Calculated properties

With r2SCAN+rVV10, we obtain for MoMn<sub>2</sub>Cl<sub>7</sub> (P1, no. 1) a highest magnetic moment on any atom of 4.41 Bohr magnetons and an energy advantage of parallel spin alignment over the best alternative arrangement of -30 meV per magnetic atom.

Calculations on Co2PtO5 (C2/c) with r2SCAN+U yield a highest magnetic moment on any atom of 2.82 Bohr magnetons, a J<sub>s</sub> of 0.00 T and an energy advantage of parallel spin alignment over the best alternative arrangement of -105 meV per magnetic atom.